{"compound": "Lu3Ta2N5O2", "space_group": "I4/mmm", "method": "DFT (r2SCAN)", "unit cell volume (24 atoms) [Å³]": 312.5, "volume per atom [Å³]": 13.02}
{"compound": "Ag₂Ge₄As₅P", "space_group": "P1", "method": "DFT (r2SCAN)", "cell volume [Å³]": 279.9, "number of formula units Z": 1}
{"compound": "TiCrCo₂", "space_group": "P4/mmm", "method": "DFT (r2SCAN)", "cell volume V [Å³]": 49.64, "number of formula units Z": 1, "volume per atom [Å³]": 12.41}
{"compound": "K₂ZnGeS₄", "space_group": "I4̄", "method": "r²SCAN+rVV10", "volume of the unit cell (16 atoms) [Å³]": 392.3, "volume per atom [Å³]": 24.52}
{"compound": "hcp Ag", "method": "SevenNet-0 (machine-learned potential)", "unit-cell volume (2 atoms) [Å³]": 36.18}
{"compound": "Hg₄BrCl₅I₂", "space_group": "Fmm2", "method": "HSE06+D3(BJ)", "remark": "doubtful: it relaxed to a cell whose proportions differ from the given one's by over 8%", "cell volume [Å³]": 1474, "number of atoms in the cell": 48}
{"compound": "alpha-GeSe", "space_group": "Pnma", "method": "r²SCAN+rVV10", "cell volume V [Å³]": 189.2, "number of formula units Z": 4}
{"compound": "BiSbS₃", "space_group": "Cm", "method": "PET-MAD-S 1.6+D3(BJ) (machine-learned potential)", "unit cell volume [Å³]": 511.2, "number of atoms in the cell": 20, "volume per atom [Å³]": 25.56}
{"compound": "BTe", "space_group": "P3̄m1", "method": "SCAN+rVV10", "conventional cell volume [Å³]": 84.36, "number of formula units Z": 2}
{"compound": "CuPt", "space_group": "P-6m2", "method": "MACE-MPA-0 (machine-learned potential)", "cell volume [Å³]": 28.00, "number of atoms in the cell": 2, "volume per atom [Å³]": 14.00}
{"compound": "Ta₂Nb₃Bi", "space_group": "Amm2", "method": "hybrid DFT (HSE06)", "unit cell volume (12 atoms) [Å³]": 225.8}
{"compound": "MgYPdAu", "space_group": "F4̄3m", "method": "DFT (r2SCAN)", "cell volume [Å³]": 315.3, "number of formula units Z": 4}
{"compound": "In₃GaO₆", "space_group": "R3", "method": "SevenNet-l3i5 (machine-learned potential)", "cell volume V (hexagonal axes) [Å³]": 372.0, "number of formula units Z": 3}
{"compound": "Ir4Sn3Pb", "space_group": "Imm2", "method": "DFT (PBEsol)", "volume of the conventional unit cell [Å³]": 311.8, "number of atoms in the cell": 16}
{"compound": "CoIrGa₆", "space_group": "Pmn2₁", "method": "MACE-MPA-0 (machine-learned potential)", "unit cell volume [Å³]": 268.9, "number of atoms in the cell": 16, "volume per atom [Å³]": 16.81}
{"compound": "Cs₂SnBrI₃", "space_group": "Immm", "method": "hybrid DFT (HSE06)", "unit-cell volume [Å³]": 711.6, "number of atoms in the cell": 14, "volume per atom [Å³]": 50.83}
{"compound": "Na₂ThAs₂", "space_group": "P3̄m1", "method": "r²SCAN+rVV10", "cell volume V (5 atoms) [Å³]": 130.3}
{"compound": "Sr₄RuNbO₈", "space_group": "Cmmm", "method": "DFT (r2SCAN)", "volume of the conventional unit cell [Å³]": 396.5, "number of formula units Z": 2, "volume per atom [Å³]": 14.16}
{"compound": "Ta₉O₂₁(PO₄)", "space_group": "I4̄", "method": "DFT (r2SCAN)", "unit cell volume [Å³]": 933.8, "number of formula units Z": 2, "volume per atom [Å³]": 13.34}
{"compound": "Cs₃AgAuI₅", "space_group": "Cc", "method": "r²SCAN+rVV10", "conventional cell volume [Å³]": 1679, "number of formula units Z": 4}
{"compound": "SnSi₈C", "space_group": "R3m", "method": "GFN1-xTB (tight binding)", "cell volume V (hexagonal axes, Z = 3) [Å³]": 615.6}
{"compound": "Cd₃HgSe₄", "space_group": "P3m1", "method": "DFT (r2SCAN)", "unit cell volume [Å³]": 232.4, "number of atoms in the cell": 8, "volume per atom [Å³]": 29.04}
{"compound": "C13H17BrO3", "space_group": "P21", "method": "r²SCAN+rVV10", "cell volume [Å³]": 627.6, "number of formula units Z": 2}
{"compound": "Cd2ZnO3", "space_group": "Imm2", "method": "r²SCAN+rVV10", "unit cell volume (Z = 2) [Å³]": 173.4}
{"compound": "Pt7Pd2", "space_group": "P-31m", "method": "EAM (force field)", "unit cell volume [Å³]": 134.3, "number of formula units Z": 1, "volume per atom [Å³]": 14.92}
{"compound": "Sn₃GeS₈", "space_group": "P1", "method": "PET-MAD-S 1.6 (machine-learned potential)", "conventional cell volume (12 atoms) [Å³]": 338.5}
{"compound": "TiNbMo₆", "space_group": "P4/mmm", "method": "MACE-MPA-0 (machine-learned potential)", "unit cell volume (Z = 1) [Å³]": 128.6, "volume per atom [Å³]": 16.07}
{"compound": "AgCo₇", "space_group": "P6̄m2", "method": "SevenNet-l3i5 (machine-learned potential)", "unit cell volume [Å³]": 95.95, "number of atoms in the cell": 8, "volume per atom [Å³]": 11.99}
{"compound": "C₄H₆S₂", "space_group": "Fdd2", "method": "PET-OMAD-S+D3(BJ) (machine-learned potential)", "volume of the conventional unit cell [Å³]": 1090, "number of formula units Z": 8, "volume per atom [Å³]": 11.35}
{"compound": "Mg₅PrY₂", "space_group": "I4/mmm", "method": "DFT (PBEsol)", "volume of the conventional unit cell (Z = 2) [Å³]": 411.0, "volume per atom [Å³]": 25.69}
{"compound": "Hf₃ZrPd₆Ag₂", "space_group": "I4mm", "method": "HSEsol", "volume of the conventional unit cell (24 atoms) [Å³]": 404.5}
{"compound": "Mo₂S₃Se", "space_group": "Pm", "method": "rVV10", "unit cell volume [Å³]": 117.2, "number of atoms in the cell": 6}